Computed values

r²SCAN+rVV10 predicts that PbY2Te4 (Pnma) has a conventional cell volume (Z = 4) of 959.0 Å³ and a volume per atom of 34.25 Å³.